1. Ca2Mn5Co12 (R-3m): GGA-PBE volume of the conventional unit cell (hexagonal axes) 723.9 Å³, number of atoms in the cell 57
2. Al₂V₃N (P4₁32): PET-OMat-S (machine-learned potential) unit cell volume 291.2 Å³, number of formula units Z 4
3. RhCu2 (P-3m1): vdW-DF-cx unit cell volume (3 atoms) 37.14 Å³
4. PuRbCs₂O₅ (Immm): r²SCAN volume of the conventional unit cell (18 atoms) 383.4 Å³
5. Zn2Bi2O7 (C2/m): PET-OMAD-S (machine-learned potential) unit-cell volume (Z = 2) 320.1 Å³
6. perovskite ScNdO₃: LAK unit-cell volume 265.6 Å³, number of atoms in the cell 20
7. AlAsS2Se2 (P-4): PET-MAD-S 1.6+D3(BJ) (machine-learned potential) unit cell volume (12 atoms) 321.6 Å³, volume per atom 26.80 Å³
8. GaCd₂CuSe₄ (Pmn2₁): PET-OMAD-S+D3(BJ) (machine-learned potential) conventional cell volume 380.8 Å³, number of formula units Z 2, volume per atom 23.80 Å³